{"formula": "BaLaO2", "sg": "#187", "xc": "r2SCAN meta-GGA", "net moment per formula unit [μB]": 0.00}
{"formula": "Ti2VO5", "sg": "#63", "xc": "r2SCAN+U", "total spin moment [μB per formula unit]": 3.00}